{"compound": "monoclinic Ce3Pr2NdN6", "space_group": "C2/m, monoclinic", "method": "r2SCAN meta-GGA", "electronic density of states at the Fermi level N(EF) [per eV per atom]": 0.52}
{"compound": "half-Heusler ErPtSb", "method": "r2SCAN meta-GGA", "largest longitudinal piezoelectric stress constant [C/m2]": 0.41, "maximum longitudinal piezoelectric coefficient d33* [pC/N]": 3.5, "largest shear component of the piezoelectric strain tensor [pC/N]": 6.1, "magnitude of the piezoelectric charge constant under hydrostatic pressure [pC/N]": 0.0, "largest longitudinal piezoelectric voltage constant [mV m/N]": 19.9, "largest squared thickness coupling factor [%]": 0.5}
{"compound": "rhombohedral NiTi3S6", "space_group": "R-3, rhombohedral", "method": "r2SCAN meta-GGA", "net spin moment [μB/atom]": 0.03}
{"compound": "orthorhombic Y3CuZn2", "space_group": "Cmmm, orthorhombic", "method": "r2SCAN meta-GGA", "optical dielectric constant (real part, 633 nm)": 0.29, "dielectric loss factor ε″ at 633 nm wavelength": 14}
{"compound": "Hf2Pd4Cu3", "space_group": "C2/m", "method": "r2SCAN meta-GGA", "electronic density of states at the Fermi level N(EF) [per eV per atom]": 0.44}
{"compound": "rhombohedral Ga7Se10", "space_group": "R32, rhombohedral", "system": "N substituting for Se (N(Se)), 18f site at (0.06, 0.86, 0.13)", "method": "r²SCAN+rVV10 with HSE06 band edges", "full width at half maximum of the emission band at 300 K for electron capture at charge 0 [eV]": 0.51}
{"compound": "Cu3Au-type MnZn3", "method": "r2SCAN meta-GGA", "C_abs/V of a small sphere in water (400–700 nm) [μm²/μm³]": 11, "C_abs/V of a small sphere in water (700–1350 nm) [μm²/μm³]": 3.5}
{"compound": "hexagonal Mg3Ru", "space_group": "P63/mmc, hexagonal", "method": "HSE06 hybrid DFT", "calculated band gap Eg [eV]": 0.00}
{"compound": "hexagonal LaIr3Zn2", "space_group": "P6/mmm, hexagonal", "method": "SevenNet-0 (machine-learned potential)", "minimum optical phonon frequency ω_min at the Γ point (imaginary modes negative) [1/cm]": -81.51}
{"compound": "monoclinic BeGa2I4", "space_group": "Cm, monoclinic", "method": "r²SCAN+rVV10", "⟨q_Bader⟩(Be) [e]": 1.62, "⟨q_Bader⟩(Ga) [e]": 0.57, "⟨q_Bader⟩(I) [e]": -0.69}
{"compound": "full-Heusler MnFe2Si", "system": "ε_biax = +3% in the (001) plane", "method": "DFT (PBEsol)", "electronic density of states near the Fermi level (within about 0.2 eV) [states/eV per atom]": 0.750, "average band velocity magnitude at EF [10⁵ m/s]": 1.532, "spin polarization ratio near the Fermi energy [%]": 87.46, "largest single-site spin moment (m_max) [μB]": 2.307, "ΔE vs. the undeformed cell [meV per atom]": 8.943, "⟨σ∥⟩ (tension positive) [GPa]": 7.253}
{"compound": "rhombohedral BeCd2ZnS4", "space_group": "R3m, rhombohedral", "system": "(11-20) face, 9.6 Å slab", "method": "HSE03", "calculated band gap Eg [eV]": 2.78}
{"compound": "orthorhombic SrVO3", "space_group": "Cmcm, orthorhombic", "method": "r²SCAN+U", "n-type DOS effective mass [mₑ]": 2.0, "Nc at 300 K [cm^-3]": 6.9e+19, "separation between the lowest conduction band and the next one of the same spin [eV]": 0.11, "spin splitting between the conduction band edges [eV]": 0.09, "hole mass [mₑ]": 32, "effective hole mass for density of states calculations [mₑ]": 24}
{"compound": "hexagonal ScAgGa", "space_group": "P-62m, hexagonal", "system": "(10-10) face, 19.2 Å slab", "method": "HSE06 hybrid DFT", "calculated band gap Eg [eV]": 0.00}
{"compound": "orthorhombic Ag5Al6", "space_group": "Immm, orthorhombic", "system": "under 6 GPa pressure", "method": "DFT (PBEsol)", "electronic density of states near the Fermi level (within about 0.4 eV) [states/eV per atom]": 0.301}
{"compound": "trigonal NiInPuO6", "space_group": "P-31c, trigonal", "method": "r²SCAN+U", "⟨q_Bader⟩(Ni) [e]": 1.36, "⟨q_Bader⟩(In) [e]": 2.06, "⟨q_Bader⟩(Pu) [e]": 2.76, "⟨q_Bader⟩(O) [e]": -1.03}
{"compound": "tetragonal Ni4SnSb", "space_group": "P4mm, tetragonal", "system": "[001]–[110] shear strain: +4.5%", "method": "PBEsol+DMFT", "largest persistent d-electron local moment in the paramagnet [μB]": 0.089, "instantaneous d-shell moment (maximum over sites) [μB]": 0.979, "quasiparticle mass enhancement factor m*/mb": 1.426}
{"compound": "cubic PuGa", "space_group": "Pm-3m, cubic", "method": "HSE06 hybrid DFT", "remark": "doubtful: it includes the strain energy of another functional's geometry", "E − E(I4/mmm) [meV per atom]": 249.3}
{"compound": "trirutile magnesium tantalate", "system": "(101) face, outermost layer half a plane of Mg, subsurface O, from the bulk band edges", "method": "r2SCAN meta-GGA", "E_vac − E_VBM [eV]": 7.15}
{"compound": "Hf4GaN2", "space_group": "Cmcm", "method": "DFT (PBEsol)", "mean atomic volume [Å3/atom]": 14.7}
{"compound": "braunite Mn7SiO12", "method": "HSEsol", "isotropic shear modulus [GPa]": 80.7, "Young's modulus of a randomly oriented polycrystal [GPa]": 214, "isotropic Poisson ratio ν": 0.325, "C11 [GPa]": 300, "C12 [GPa]": 146, "C13 [GPa]": 150}
{"compound": "trigonal RbKThCl6", "space_group": "P-31c, trigonal", "method": "r²SCAN+rVV10", "principal component of the electric field gradient at the chlorine site [×10²¹ V/m²]": 2.81, "EFG asymmetry (Cl)": 0.47, "magnitude of the Cl quadrupole coupling constant [MHz]": 5.55, "highest-frequency Cl NQR line [MHz]": 2.87}
{"compound": "tetragonal BaCa2SbP", "space_group": "P4mm, tetragonal", "method": "r²SCAN+rVV10", "enthalpy of formation [eV/atom]": -1.23}
{"compound": "TaNbAs2", "space_group": "Pc", "method": "mBEEF", "remark": "doubtful: it includes the strain energy of another functional's geometry", "enthalpy of formation [eV/atom]": -0.65}